{"compound": "Ga5P4Sb", "space_group": "I-4", "method": "MACE-MPA-0 (machine-learned potential)", "unit-cell volume (20 atoms) [Å³]": 448.0, "volume per atom [Å³]": 22.40}
{"compound": "NbWO4", "space_group": "Cmmm", "method": "PET-MAD-S 1.6 (machine-learned potential)", "unit-cell volume [Å³]": 136.3, "number of formula units Z": 2}
{"compound": "Au3Ti", "space_group": "Pmmn", "method": "DFT-PBEsol", "unit-cell volume (8 atoms) [Å³]": 133.3}
{"compound": "Cu2CaLiP2", "space_group": "P-3m1", "method": "DFT-r2SCAN", "unit-cell volume (Z = 1) [Å³]": 91.92}
{"compound": "CuZn", "space_group": "R-3m", "method": "PET-MAD-S 1.6 (machine-learned potential)", "unit-cell volume (hexagonal axes, 6 atoms) [Å³]": 74.49}
{"compound": "In3GaAsSb3", "space_group": "Pmm2", "method": "DFT-PBE", "unit-cell volume (8 atoms) [Å³]": 264.8, "volume per atom [Å³]": 33.10}
{"compound": "Cs2Ge2Te5", "space_group": "P213", "method": "r2SCAN+rVV10", "unit-cell volume [Å³]": 3071, "number of formula units Z": 8}
{"compound": "SnIr2Sb4Te", "space_group": "Pnnm", "method": "DFT-r2SCAN", "unit-cell volume (Z = 4) [Å³]": 817.6}